At the r²SCAN+rVV10 with HSE06 band edges level, interstitial Te in In<sub>2</sub>TeSe<sub>4</sub> in I4/m shows an E<sub>ZPL</sub> (electron capture, initial charge +1) of 1.15 eV and a relaxation energy for electron capture in charge state +1 of 0.95 eV.
At the r²SCAN+rVV10 with HSE06 band edges level, an O vacancy in massicot (PbO) (remark: further charges may be stable) shows a zero-phonon line for hole capture in charge state 0 of 1.87 eV, a lattice reorganization energy λ (h⁺ capture, initial q = 0) of 0.48 eV, an average vibrational quantum for hole capture by a center of charge 0 of 33 meV, a lower limit on the Huang–Rhys factor for hole capture by a center of charge 0 of 14.6, a classical hole capture barrier from the configuration coordinate diagram (initial charge 0) of 1.03 eV and an emission peak energy for radiative hole capture in charge state 0 of 1.40 eV.
At the r²SCAN with HSE06 band edges level, C on O's site in Sc6WO12 in R-3 (site 18f at 0.02 0.18 0.88) (remark: further charges may be stable) shows a zero-phonon line for hole capture in charge state 0 of 2.46 eV, a lattice reorganization energy λ (h⁺ capture, initial q = 0) of 1.00 eV, an average vibrational quantum for hole capture by a center of charge 0 of 85 meV, a lower limit on the Huang–Rhys factor for hole capture by a center of charge 0 of 11.8 and an emission peak energy for radiative hole capture in charge state 0 of 1.46 eV.
According to r²SCAN+rVV10 with HSE06 band edges, an O-on-F antisite defect in SbOF<sub>3</sub> in P-1 (2i position, fractional coordinates 0.23, 0.56, 0.52) (remark: further charges may be stable) has an E<sub>ZPL</sub> (electron capture, initial charge 0) of 2.60 eV, a relaxation energy for electron capture in charge state 0 of 1.60 eV, an average vibrational quantum for electron capture by a centre of charge 0 of 54 meV, a lower bound on the electron–phonon coupling strength (Huang–Rhys S) for electron capture at defect charge 0 of 29.6, a classical nonradiative multiphonon (NMP) barrier for electron capture in charge state 0 of 0.16 eV and an emission peak energy for radiative electron capture in charge state 0 of 1.00 eV.
At the HSE06 level, Zn incorporated on the W sublattice in 2H-WSe<sub>2</sub> in P6<sub>3</sub>/mmc (remark: further charges may be stable) shows an E<sub>ZPL</sub> (electron capture, initial charge 0) of 1.15 eV, a relaxation energy for electron capture in charge state 0 of 0.06 eV, an emission peak energy for radiative electron capture in charge state 0 of 1.09 eV and an emission FWHM at 300 K for electron capture in charge state 0 of 0.13 eV.
At the r²SCAN with HSE06 band edges level, N on O's site in Ca3TeO6 in P21/c (site 4e at 0.17 0.18 0.45) shows an E<sub>ZPL</sub> (electron capture, initial charge 0) of 2.92 eV, a relaxation energy for electron capture in charge state 0 of 1.23 eV, an average vibrational quantum for electron capture by a centre of charge 0 of 57 meV, a lower bound on the electron–phonon coupling strength (Huang–Rhys S) for electron capture at defect charge 0 of 21.5, a classical nonradiative multiphonon (NMP) barrier for electron capture in charge state 0 of 0.58 eV and an emission peak energy for radiative electron capture in charge state 0 of 1.69 eV.
At the r²SCAN with HSE06 band edges level, F incorporated on the O sublattice in WSrBa<sub>2</sub>O<sub>6</sub> in R-3 (remark: further charges may be stable) shows a zero-phonon line for hole capture in charge state 0 of 3.75 eV, a lattice reorganization energy λ (h⁺ capture, initial q = 0) of 1.06 eV, an average vibrational quantum for hole capture by a center of charge 0 of 73 meV, a classical hole capture barrier from the configuration coordinate diagram (initial charge 0) of 1.71 eV, an emission peak energy for radiative hole capture in charge state 0 of 2.69 eV and an emission bandwidth at 300 K for hole capture by a center of charge 0 of 0.69 eV.
According to r²SCAN with HSE06 band edges, Co on Zr's site in Ca2ZrO4 in Pbam (remark: further charges may be stable) has a zero-phonon line for hole capture in charge state -2 of 3.12 eV, a lattice reorganization energy λ (h⁺ capture, initial q = -2) of 0.99 eV, an average vibrational quantum for hole capture by a center of charge -2 of 59 meV, a lower limit on the Huang–Rhys factor for hole capture by a center of charge -2 of 16.7, a classical hole capture barrier from the configuration coordinate diagram (initial charge -2) of 1.14 eV and an emission peak energy for radiative hole capture in charge state -2 of 2.13 eV.
At the r²SCAN with HSE06 band edges level, N incorporated on the O sublattice in TiZrO<sub>4</sub> in P2/c (Wyckoff position 4g (0.26, 0.44, 0.99)) (remark: further charges may be stable) shows an E<sub>ZPL</sub> (electron capture, initial charge 0) of 3.19 eV, a relaxation energy for electron capture in charge state 0 of 1.11 eV, an average vibrational quantum for electron capture by a centre of charge 0 of 60 meV, a lower bound on the electron–phonon coupling strength (Huang–Rhys S) for electron capture at defect charge 0 of 18.6, a classical nonradiative multiphonon (NMP) barrier for electron capture in charge state 0 of 0.97 eV and an emission peak energy for radiative electron capture in charge state 0 of 2.08 eV.
At the r²SCAN+rVV10 with HSE06 band edges level, Pt vacancy in antifluorite K2PtCl6 in Fm-3m shows an E<sub>ZPL</sub> (electron capture, initial charge +1) of 1.72 eV and a classical nonradiative multiphonon (NMP) barrier for electron capture in charge state +1 of 0.04 eV.
According to r²SCAN with HSE06 band edges, an O vacancy in MoLa<sub>6</sub>O<sub>12</sub> in R-3 (at (0.04, 0.18, 0.89), Wyckoff 18f) (remark: further charges may be stable) has a zero-phonon line for hole capture in charge state +1 of 2.52 eV, a lattice reorganization energy λ (h⁺ capture, initial q = +1) of 0.82 eV, an average vibrational quantum for hole capture by a center of charge +1 of 72 meV, a lower limit on the Huang–Rhys factor for hole capture by a center of charge +1 of 11.4, a classical hole capture barrier from the configuration coordinate diagram (initial charge +1) of 0.89 eV and an emission peak energy for radiative hole capture in charge state +1 of 1.70 eV.
According to r²SCAN with HSE06 band edges, interstitial H in SrTiSiO5 in C2/c (remark: further charges may be stable) has a zero-phonon line for hole capture in charge state 0 of 3.70 eV, a lattice reorganization energy λ (h⁺ capture, initial q = 0) of 1.00 eV, an average vibrational quantum for hole capture by a center of charge 0 of 91 meV, a lower limit on the Huang–Rhys factor for hole capture by a center of charge 0 of 10.9, a classical hole capture barrier from the configuration coordinate diagram (initial charge 0) of 1.83 eV and an emission peak energy for radiative hole capture in charge state 0 of 2.70 eV.